First-principles data

Sc3Zr2Ni2 (space group C2/m)
functional: r2SCAN meta-GGA
V_zz at the Zr nucleus: 1.35 ×10²¹ V/m²
asymmetry parameter of the electric field gradient at Zr: 0.34
Zr quadrupolar coupling magnitude: 5.75 MHz
max. NQR freq. (Zr): 1.69 MHz
V_zz at the Ni nucleus: 4.54 ×10²¹ V/m²
asymmetry parameter of the electric field gradient at Ni: 0.30

ZnInAsSe (space group R3m), (11-20) surface
functional: r2SCAN meta-GGA
H₂ adsorption energy ΔE_ads in the molecular state from r2SCAN: -0.05 eV

Sc4GeN2S (space group P-6m2)
functional: r2SCAN meta-GGA
unscreened Drude ħω_p: 3.51 eV
lowest principal unscreened plasma frequency: 0.75 eV
energy of the lowest-lying plasmon: 14.67 eV
solar absorptance at zero transmittance: 50 %
width of the hyperbolic frequency range: 0.15 eV

Al1 Hf1 Ni1 Pd1 (space group P6₃mc)
functional: r2SCAN meta-GGA
plasma frequency ω_p: 4.49 eV
root-mean-square Fermi velocity: 4.46 ×10⁵ m/s
bulk resistivity × electron mean free path: 11.9 ×10⁻¹⁶ Ω m²
minimum plasma energy ħω_p: 3.66 eV
ħω_p (max): 4.86 eV
resistivity–mean free path product along the best axis: 10.2 ×10⁻¹⁶ Ω m²

r-BN (space group R3m)
functional: r2SCAN meta-GGA
theoretical density: 2.22 g/cm³
ΔE vs. competing phases: -1220 meV atom⁻¹
energy of cohesion: 6.87 eV atom⁻¹
observed: density 2.25 g/cm³ (rhombohedral); BN (phase not stated): cohesive energy 1286.9 kJ/mol (atomization enthalpy at 298 K)

CeEuF6 (space group Amm2)
functional: r2SCAN meta-GGA
magnetization: 0.77 T
P(E_F): 100 %

Ag1 Au5 Pd6 (space group P2/m)
functional: r2SCAN meta-GGA
mean Pd Bader volume: 15.3 Å³
mean Ag Bader volume: 14.9 Å³
mean Au Bader volume: 17.3 Å³

Li2 Na2 Se4 Ti1 (space group I4̄2m)
functional: r2SCAN+rVV10 shifted to the HSE06 gap
refractive index for 589 nm light polarised normal to the c axis: 2.20
refractive index n_c at 589 nm: 2.15

Rh4 Sc3 Ta1 (space group P4/mmm)
functional: r2SCAN meta-GGA
imaginary part of the dielectric constant due to interband transitions at 3 eV: 9.6
imaginary part of the dielectric constant due to interband transitions at 5 eV: 13

Br8 Ga2 Ra1 (space group C2/m)
functional: r2SCAN+rVV10
energy separation between the two highest valence bands: 0.05 eV

Bi3 O6 Sc1 (space group R3̄)
functional: r2SCAN meta-GGA
position of the strongest infrared absorption band: 304 cm⁻¹
integrated molar absorption coefficient of the strongest IR band: 1996 km/mol
sum of infrared (IR) band intensities: 11044 km/mol
highest polar longitudinal optical phonon frequency: 631 cm⁻¹

Sn–Zn–In–O glass (26.7 at.% Sn, 5 at.% Zn, 3.9 at.% In and 64.3 at.% O)
functional: r2SCAN+rVV10
remark: a learned potential made the glass
c_v (harmonic, 100 K): 0.162 kJ/(kg K)
c_v (harmonic, 150 K): 0.240 kJ/(kg K)
c_v (harmonic, 200 K): 0.302 kJ/(kg K)
c_v (harmonic, 250 K): 0.348 kJ/(kg K)
c_v (harmonic, 300 K): 0.381 kJ/(kg K)
c_v (harmonic, 400 K): 0.424 kJ/(kg K)

MoO2 (space group R3m)
functional: optB88-vdW
lowest zone-centre optic mode frequency (negative when imaginary): 461.7 cm⁻¹

Ba1 C6 Ta4 (space group P4/mmm)
functional: r2SCAN meta-GGA
mean density of states in a window of roughly ±0.4 eV centred on E_F: 0.489 states/eV per atom
G_H: 52.92 GPa
Hill Young's modulus E_H: 144.3 GPa
second-order elastic constant C11: 330.8 GPa
second-order elastic constant C12: 99.29 GPa
second-order elastic constant C13: 112.5 GPa

Pb4O(BO3)(PO4) (space group P21/c), P vacancy
functional: r2SCAN with HSE06 band edges
acceptor ionization energy (0/−): 1.58 eV
E_CBM - E(0/−): 2.33 eV
E(−/4−) - E_VBM: 1.80 eV
E_CBM - E(−/4−): 2.11 eV
E(4−/5−) - E_VBM: 2.02 eV
E_CBM - E(4−/5−): 1.89 eV

Al1 Ga3 N3 P1 (space group Pm), uniaxial strain ∥ [100]: +1.6%, transverse dimensions constant
functional: r2SCAN meta-GGA
lowest zone-centre optic mode frequency (negative when imaginary): 101.5 cm⁻¹

Cs1 In1 Te2 (space group C2/c)
functional: HSE06 hybrid DFT
theoretical E_g (direct): 2.31 eV
theoretical band gap with SOC: 2.03 eV
observed: Cs1 In1 Te2 (I4/mcm): band gap 2.16 eV

CaZnSb2 (space group Pnma)
functional: r2SCAN+rVV10
V_zz at the Ca nucleus: 0.47 ×10²¹ V/m²
asymmetry parameter of the electric field gradient at Ca: 0.38
Ca quadrupolar coupling magnitude: 0.460 MHz
max. NQR freq. (Ca): 0.097 MHz
V_zz at the Zn nucleus: -1.29 ×10²¹ V/m²
asymmetry parameter of the electric field gradient at Zn: 0.20

Ag1 Cu1 Hg1 Sn1 Te4 (space group I4̄), (100)-oriented surface
functional: RPBE
H adsorption energy (RPBE): 0.47 eV

C15 Re5 Tb12 (space group P6̄2m)
functional: r2SCAN meta-GGA
small-sphere absorption in water over the 400–700 nm range: 12 μm²/μm³
small-sphere absorption in water over the 700–1350 nm range: 4.3 μm²/μm³

O11 Te4 Y2 (space group C2/c)
functional: r2SCAN meta-GGA
theoretical energy gap: 3.82 eV

Lu2RuO5 (space group C2/m)
functional: HSE06 hybrid DFT
heat of formation: -2.70 eV atom⁻¹

Al2 Mg1 Se4 (space group Ama2)
functional: MACE-MPA-0 (machine-learned potential)
K_0: 36 GPa

Al1 Be1 Ga1 Se4 (space group I4̄), -1.6% biaxial strain parallel to (001)
functional: r2SCAN meta-GGA
remark: without LO-TO splitting
highest phonon wavenumber at q = 0 (without LO–TO splitting): 479 cm⁻¹